DFT results

1. Hf3Ru4Fe (P4/mmm), neutral hafnium vacancy (8-fold site), supercell size: 32 atoms: r2SCAN meta-GGA mean radial displacement of the defect's first coordination shell (positive outward) 0.011 angstrom, maximum host-atom displacement 0.121 angstrom
2. Ta2PtAl3 (R-3m), neutral platinum-on-aluminum antisite defect, supercell size: 24 atoms: r2SCAN meta-GGA mean radial displacement of the defect's first coordination shell (positive outward) 0.007 angstrom, maximum host-atom displacement 0.104 angstrom
3. SrGa2S2Se2 (Cccm), neutral gallium vacancy, supercell size: 42 atoms: HSE06 hybrid DFT mean radial displacement of the defect's first coordination shell (positive outward) -0.248 angstrom, maximum host-atom displacement 0.661 angstrom
4. Nb6InS8 (P3), neutral indium-on-sulfur antisite defect (site 4 of 4), supercell size: 30 atoms: r2SCAN meta-GGA mean radial displacement of the defect's first coordination shell (positive outward) 0.070 angstrom
5. Mg3Zn3S4Te2 (P3m1), neutral tellurium vacancy (next to 4 Mg), supercell size: 36 atoms: r2SCAN meta-GGA mean radial displacement of the defect's first coordination shell (positive outward) -0.342 angstrom, maximum host-atom displacement 0.491 angstrom
6. NaAu3TiTe4 (P-43m), neutral sodium-on-gold antisite defect, supercell size: 36 atoms: r2SCAN meta-GGA mean radial displacement of the defect's first coordination shell (positive outward) 0.182 angstrom, maximum host-atom displacement 0.271 angstrom
7. Sr2NiPoO6 (C2/m), neutral strontium vacancy, supercell size: 30 atoms: r2SCAN meta-GGA mean radial displacement of the defect's first coordination shell (positive outward) 0.124 angstrom, maximum host-atom displacement 0.233 angstrom
8. Ti3PtO (I4/mcm), neutral titanium vacancy (14-fold site), supercell size: 40 atoms: r2SCAN meta-GGA mean radial displacement of the defect's first coordination shell (positive outward) -0.038 angstrom, maximum host-atom displacement 0.137 angstrom
9. La3VAlS7 (P6_3), neutral lanthanum vacancy, supercell size: 24 atoms: r2SCAN meta-GGA (remark: not the ground state) mean radial displacement of the defect's first coordination shell (positive outward) 0.058 angstrom, maximum host-atom displacement 0.207 angstrom
10. cubic CaMn7O12, neutral manganese vacancy (6-fold site), supercell size: 40 atoms: r2SCAN meta-GGA (remark: not the ground state) mean radial displacement of the defect's first coordination shell (positive outward) 0.132 angstrom, maximum host-atom displacement 0.442 angstrom
11. ScCoGa3 (Pm-3m), neutral scandium-on-gallium antisite defect (14-fold site), supercell size: 30 atoms: r2SCAN meta-GGA mean radial displacement of the defect's first coordination shell (positive outward) 0.027 angstrom, maximum host-atom displacement 0.276 angstrom
12. ordered In0.25Al0.75N (Cmmm), neutral nitrogen vacancy (next to 4 Al and 2 In), supercell size: 32 atoms: r2SCAN meta-GGA mean radial displacement of the defect's first coordination shell (positive outward) 0.003 angstrom, maximum host-atom displacement 0.225 angstrom
13. ordered Sc0.5In0.5N (P4mm), neutral indium vacancy (site 2 of 3), supercell size: 48 atoms: r2SCAN meta-GGA mean radial displacement of the defect's first coordination shell (positive outward) 0.120 angstrom, maximum host-atom displacement 0.158 angstrom
14. BaCu2GaS4 (I-42m), neutral gallium-on-sulfur antisite defect, supercell size: 32 atoms: r2SCAN meta-GGA mean radial displacement of the defect's first coordination shell (positive outward) 0.153 angstrom, maximum host-atom displacement 0.295 angstrom
15. RuCu2O5 (C2/m), neutral Cu-on-Ru antisite, 32-atom cell: r2SCAN meta-GGA mean radial displacement of the defect's first coordination shell (positive outward) 0.041 angstrom, maximum host-atom displacement 0.560 angstrom
16. SrYCuS3 (Cmcm), neutral copper vacancy, supercell size: 36 atoms: r2SCAN meta-GGA mean radial displacement of the defect's first coordination shell (positive outward) 0.112 angstrom, maximum host-atom displacement 0.125 angstrom
17. Zr2Ir3PtSi4 (P-4m2), neutral Pt-on-Ir antisite (5-fold site), 30-atom cell: r2SCAN meta-GGA mean radial displacement of the defect's first coordination shell (positive outward) 0.019 angstrom, maximum host-atom displacement 0.050 angstrom
18. Y5InSe4 (I4/m), neutral In-on-Y antisite (next to 2 In and 4 Se), 30-atom cell: r2SCAN meta-GGA mean radial displacement of the defect's first coordination shell (positive outward) 0.061 angstrom, maximum host-atom displacement 0.167 angstrom
19. CsICl6 (R-3m), neutral iodine vacancy, supercell size: 32 atoms: r2SCAN meta-GGA (remark: doubtful: the cell's symmetry or starting geometry may have kept it from a lower structure) mean radial displacement of the defect's first coordination shell (positive outward) -0.241 angstrom, maximum host-atom displacement 0.787 angstrom
20. Pb4S3Te (Cm), neutral S vacancy (6-fold site), 32-atom cell: r²SCAN+rVV10 mean radial displacement of the defect's first coordination shell (positive outward) -0.064 angstrom, maximum host-atom displacement 0.522 angstrom
21. PdNiAuIn2 (P3m1), neutral palladium-on-indium antisite defect (next to 3 Au and 6 Pd), supercell size: 30 atoms: r2SCAN meta-GGA mean radial displacement of the defect's first coordination shell (positive outward) 0.028 angstrom, maximum host-atom displacement 0.199 angstrom
22. Mg3VO4 (Pm-3m), neutral oxygen vacancy (next to 6 Mg), supercell size: 32 atoms: r2SCAN meta-GGA mean radial displacement of the defect's first coordination shell (positive outward) 0.016 angstrom, maximum host-atom displacement 0.021 angstrom
23. Ga5Al2As3Sb4 (Imm2), neutral Ga-on-Sb antisite (next to 2 Al and 2 Ga), 28-atom cell: r2SCAN meta-GGA mean radial displacement of the defect's first coordination shell (positive outward) -0.133 angstrom, maximum host-atom displacement 0.178 angstrom
24. Cd5Zn3SSe7 (R3m), neutral selenium vacancy (site 2 of 7), supercell size: 48 atoms: r2SCAN meta-GGA mean radial displacement of the defect's first coordination shell (positive outward) -0.546 angstrom, maximum host-atom displacement 0.723 angstrom
25. MgTiCu4 (P4/mmm), neutral magnesium-on-titanium antisite defect, supercell size: 24 atoms: r2SCAN meta-GGA mean radial displacement of the defect's first coordination shell (positive outward) 0.012 angstrom, maximum host-atom displacement 0.014 angstrom